Simulation summary

1. RhRu2Ni2 [#12]: r2SCAN orbital-resolved DOS at EF for Ni 3d (eV⁻¹ per Ni atom) 0.92, orbital-resolved DOS at EF for Ru 4d (eV⁻¹ per Ru atom) 1.19, orbital-resolved DOS at EF for Rh 4d (eV⁻¹ per Rh atom) 0.78
2. BiNb3P6O24 [#146]: r2SCAN compression modulus 56 GPa
3. Pd2As [#38]: r2SCAN reflection dip wavelength λ_dip 460 nm, reflectance at the dip minimum 45 %
4. FePa2Th [#63]: r2SCAN optical absorption per unit volume of a small spherical particle in water between 400 and 700 nm 8.3 μm²/μm³, optical absorption per unit volume of a small spherical particle in water between 700 and 1350 nm 2.7 μm²/μm³
5. C5H6Br2S5 [#2]: r2SCAN+rVV10 ⟨V_Bader⟩(C) 10.3 Å³, ⟨V_Bader⟩(H) 6.4 Å³, ⟨V_Bader⟩(S) 23.0 Å³, ⟨V_Bader⟩(Br) 36.3 Å³
6. Rb2PtCl4F2 [I4/mmm]: r2SCAN+rVV10 ⟨V_Bader⟩(Rb) 26.5 Å³, ⟨V_Bader⟩(Pt) 13.4 Å³, ⟨V_Bader⟩(Cl) 28.4 Å³, ⟨V_Bader⟩(F) 17.5 Å³
7. LiPd2Ag2 [P63/mmc], spin-orbit: if heavy: r2SCAN electrical resistivity due to phonon scattering at 300 K along the least resistive direction 2.97 μΩ-cm, maximum-to-minimum directional resistivity ratio 2.68, phonon contribution to the resistivity at 77 K from Ziman's formula with the r2SCAN functional and any spin-orbit coupling (SOC) correction 0.64 μΩ-cm, (1/ρ)(dρ/dT) of the phonon-limited resistivity at 300 K in r2SCAN with any SOC correction 0.359 % per K, Drude momentum relaxation time of electrons at 300 K in r2SCAN, with any spin-orbit coupling correction included 33.2 fs, plasma energy ħω_p calculated with r2SCAN, including any SOC shift 6.27 eV
8. Mn2Ge3O8 [#12], T = 600 K: r2SCAN+U third-order force as a percentage of the second-order force for classical thermal displacements 18, 4ph percentage of the scattering rate of heat-carrying modes 8, coherences' conductivity κC as a percentage of total lattice thermal conductivity 13
9. Ag3PdBa2Sb4 [#115]: r2SCAN+rVV10 Vzz at the Ba nucleus -1.47 ×10²¹ V/m², barium electric field gradient (EFG) asymmetry parameter 0.51, magnitude of CQ(Ba) 8.40 MHz, highest Ba NQR frequency 4.38 MHz, Vzz at the Pd nucleus 0.66 ×10²¹ V/m², palladium electric field gradient (EFG) asymmetry parameter 0.00
10. Au3NbTe2Se2 [Cmm2]: r2SCAN+rVV10 and r2SCAN C44 16.1 GPa, C55 12.3 GPa, C66 23.0 GPa
11. YbCuSb [P63/mmc]: r2SCAN (remark: metallic, and in good metals electrons carry most of the heat) K/G 1.65, longitudinal acoustic velocity 3.57 km/s, shear sound velocity 2.07 km/s, Debye velocity 2.29 km/s, characteristic Debye temperature Θ 243 K, κ_min 0.54 W/m·K
12. TbFe4P12 [Im-3]: r2SCAN shear modulus 128 GPa, Young's modulus 305 GPa, Poisson ratio 0.20, D_calc 5.36 g/cm³, K 167 GPa, AU 0.01